Simulation summary

tetragonal intermetallic Fe₂NiGa [I4/mmm, tetragonal], (100) face, film thickness 3.5 Å; BEEF-vdW; theoretical band gap: 0.00 eV